compound & space group & system & method & remark & result & experimental value \\
\hline
CuScSe2 & C2/m & - & r2SCAN & - & mass density 5.33 g/cm³; ΔE vs. competing phases -2 meV atom⁻¹; cohesive energy (E$_{coh}$) 4.54 eV/atom & CuScSe2 (trigonal, P-3): density 5.39 g/cm³ (X-ray) \\
orthorhombic Cs$_{3}$TaS$_{2}$Se$_{2}$ & #42 & - & r2SCAN & - & mass density 4.210 g/cm³; average nearest-neighbor distance ⟨d$_{NN}$⟩ 2.764 angstrom; a-axis lattice constant 10.72 angstrom; unit-cell parameter b 13.35 angstrom; c-axis lattice parameter 8.835 angstrom; mean Cs-site bond distance (CN = 6) 3.652 angstrom & - \\
amorphous Ge21As18Te47Se14 & - & - & r2SCAN+rVV10 & a learned potential made the glass & ρ 5.11 g/cm³ & - \\
a-Y-Si-O (cation ratio Y:Si = 59:41) & - & - & r2SCAN+rVV10 & a learned potential made the glass & ρ 4.23 g/cm³ & - \\
monoclinic Zr$_{2}$Mo & #12 & - & r2SCAN & - & mass density 7.53 g/cm³ & - \\
tetragonal HgAs$_{2}$ & #98 & - & r2SCAN & - & mass density 7.47 g/cm³; cohesive energy (E$_{coh}$) 2.03 eV/atom; density of states at the Fermi energy 0.11 per eV per atom & - \\
monoclinic ordered Ta$_{2.5}$Nb$_{2.5}$Ru & #13 & superlattice period 2 + 2 & r2SCAN & - & mass density 12.68 g/cm³; average nearest-neighbor distance ⟨d$_{NN}$⟩ 2.779 angstrom; a-axis lattice constant 6.487 angstrom; unit-cell parameter b 6.503 angstrom; c-axis lattice parameter 10.31 angstrom; angle β between the conventional lattice vectors a and c 108.8 ° & - \\
HfVF6 & R-3 & - & r2SCAN & - & mass density 4.40 g/cm³; ΔE vs. competing phases 0 meV atom⁻¹; cohesive energy (E$_{coh}$) 5.73 eV/atom & - \\